Simulation summary

rhombohedral strontium stannate (SrSnO$_3$) in R$\bar{3}$c, #167 by DFT-PBEsol -> unit cell volume (hexagonal axes) 397.2 Å³, number of atoms in the cell 30
tetragonal Cd$_2$STe in P$\bar{4}$m2, #115 by DFT-r2SCAN -> unit cell volume (4 atoms) 120.5 Å³
orthorhombic Fe$_{11}$Si in Cmmm, #65 by SevenNet-0 (machine-learned potential) -> cell volume (Z = 2) 277.7 Å³
monoclinic AgTeO$_3$ in P2$_1$/m, #11 by r²SCANh -> unit cell volume (Z = 4) 275.0 Å³
monoclinic calcium bromide iodide (CaIBr) in P2$_1$/c, #14 by DFT-PBE -> unit cell volume (12 atoms) 521.4 Å³, volume per atom 43.45 Å³
orthorhombic dimolybdenum carbide (Mo$_2$C) in Pbcn, #60 by r²SCAN-L -> conventional cell volume 150.2 Å³, number of formula units Z 4
hexagonal AlTaZrC in P$\bar{6}$m2, #187 by SCAN+rVV10 -> unit-cell volume 123.5 Å³, number of atoms in the cell 8
monoclinic HgPbTe$_2$ in C2/m, #12 by DFT-PBEsol -> unit cell volume (Z = 4) 480.2 Å³